{"compound": "ZnBaCl₄", "space_group": "Pnna, no. 52", "method": "HSE", "unit-cell volume (Z = 4) [Å³]": 707.3}
{"compound": "TiCuGdLaO₆", "space_group": "P1, no. 1", "method": "r2SCAN+U", "unit cell volume [Å³]": 241.4, "number of atoms in the cell": 20}
{"compound": "AlRuLa₂O₆", "space_group": "I4/m, no. 87", "method": "GGA-PBEsol", "unit cell volume (Z = 2) [Å³]": 228.7}
{"compound": "α-Fe₂O₃", "space_group": "R-3c, no. 167", "method": "B3LYP", "unit-cell volume (hexagonal axes, 30 atoms) [Å³]": 308.4, "volume per atom [Å³]": 10.28}
{"compound": "CoLa₂PbO₆", "space_group": "P2₁/c, no. 14", "method": "r²SCAN", "cell volume [Å³]": 274.0, "number of formula units Z": 2}
{"compound": "MnY₂C₄", "space_group": "Ibam, no. 72", "method": "GGA-PBE", "unit cell volume (28 atoms) [Å³]": 366.2, "volume per atom [Å³]": 13.08}
{"compound": "MnHgBr₄", "space_group": "R-3m, no. 166", "method": "r2SCAN+U+rVV10", "cell volume (hexagonal axes) [Å³]": 507.6, "number of formula units Z": 3, "volume per atom [Å³]": 28.20}
{"compound": "Cd₂Pb₄Te₃Se₃", "space_group": "C2, no. 5", "method": "r²SCAN", "cell volume [Å³]": 729.8, "number of formula units Z": 2}
{"compound": "InGaB2P3Sb", "space_group": "Cm", "method": "r²SCAN", "unit cell volume [Å³]": 292.9, "number of atoms in the cell": 16}
{"compound": "Ti₂Y₂SiGe", "space_group": "Imma, no. 74", "method": "r²SCAN", "volume of the conventional unit cell [Å³]": 499.0, "number of formula units Z": 4, "volume per atom [Å³]": 20.79}
{"compound": "MgTaN2", "space_group": "R-3m", "method": "GGA-PBEsol", "unit cell volume (hexagonal axes) [Å³]": 123.4, "number of atoms in the cell": 12}
{"compound": "HfOI2", "space_group": "R3m", "method": "PET-OMAD-S+D3(BJ) (machine-learned potential)", "volume of the conventional unit cell (hexagonal axes, Z = 3) [Å³]": 265.8}
{"compound": "NiAs-type MgTe", "space_group": "P6₃/mmc, no. 194", "method": "GGA-PBEsol", "cell volume [Å³]": 102.9, "number of atoms in the cell": 4}
{"compound": "ZnHgCd₄Te₆", "space_group": "P3m1, no. 156", "method": "MACE-MPA-0 (machine-learned potential)", "volume of the conventional unit cell (12 atoms) [Å³]": 427.7}
{"compound": "CoMnCl₂Br₂", "space_group": "C2/m, no. 12", "method": "rVV10", "remark": "not the ground state", "unit cell volume (12 atoms) [Å³]": 289.3}
{"compound": "Ti7Co6B8", "space_group": "P6/m", "method": "GGA-PBE", "unit cell volume (Z = 1) [Å³]": 211.1}
{"compound": "bertrandite (Be₄Si₂O₉H₂)", "method": "BEEF-vdW", "volume of the unit cell (Z = 4) [Å³]": 633.1, "volume per atom [Å³]": 9.310}
{"compound": "NiAgCaP₂", "space_group": "I-4m2, no. 119", "method": "GGA-PBEsol", "cell volume V (Z = 2) [Å³]": 159.5}
{"compound": "WSnO₅", "space_group": "Pm, no. 6", "method": "GGA-PBEsol", "volume of the conventional unit cell (Z = 1) [Å³]": 95.01}
{"compound": "ScCsS₂", "space_group": "P6₃/mmc, no. 194", "method": "r²SCAN", "cell volume V [Å³]": 207.1, "number of formula units Z": 2}
{"compound": "AlSi₅Mo₂Ru₄", "space_group": "I4/mmm, no. 139", "method": "HSE", "conventional cell volume [Å³]": 306.8, "number of atoms in the cell": 24}
{"compound": "ThRaP₂", "space_group": "R-3m, no. 166", "method": "r2SCAN+rVV10", "volume of the unit cell (hexagonal axes) [Å³]": 371.2, "number of formula units Z": 3}
{"compound": "Al₂Cu₂Pd₂TiTa", "space_group": "P-4m2, no. 115", "method": "r²SCAN", "conventional cell volume [Å³]": 116.1, "number of atoms in the cell": 8}
{"compound": "gamma-Mg₂GeO₄", "method": "GGA-PBEsol", "cell volume (56 atoms) [Å³]": 563.7}
{"compound": "LaCmCl₆", "space_group": "P-6, no. 174", "method": "r²SCAN", "unit cell volume (8 atoms) [Å³]": 207.2}
{"compound": "InNbTiHf", "space_group": "P4mm, no. 99", "method": "MACE-MPA-0 (machine-learned potential)", "unit cell volume [Å³]": 79.44, "number of atoms in the cell": 4}
{"compound": "MoLiP₂O₇", "space_group": "P2₁, no. 4", "method": "r2SCAN+U", "unit cell volume [Å³]": 277.4, "number of formula units Z": 2, "volume per atom [Å³]": 12.61}
{"compound": "SrSi₄O₉", "space_group": "P-6c2, no. 188", "method": "TM", "volume of the unit cell (Z = 2) [Å³]": 334.5}
{"compound": "MnAuPt₆", "space_group": "Fm-3m, no. 225", "method": "SCAN+rVV10", "remark": "not the ground state", "cell volume V [Å³]": 475.8, "number of atoms in the cell": 32, "volume per atom [Å³]": 14.87}
{"compound": "Mo₂W₂Se₃Te₅", "space_group": "P3m1, no. 156", "method": "rev-vdW-DF2", "volume of the unit cell [Å³]": 281.7, "number of formula units Z": 1}
{"compound": "In₃AlGe₂S₂", "space_group": "C2, no. 5", "method": "r²SCAN", "conventional cell volume [Å³]": 419.6, "number of atoms in the cell": 16}
{"compound": "Pb₅SSe₂Te₂", "space_group": "R3m, no. 160", "method": "GGA-PBEsol", "conventional cell volume (hexagonal axes) [Å³]": 891.4, "number of formula units Z": 3}